Crystal, Space group, Theory, Occupation n_5p per In atom, Mean energy of the filled indium 5p states measured from the Fermi level [eV]
Na2PdAuIn4, "Amm2, No. 38", r2SCAN, 2.2, -2.79